DFT (r2SCAN) predicts that tetragonal Mn2TmSi2C (#123) (remark: 4f moments left out) has a magnetic moment of 0.00 μB/atom.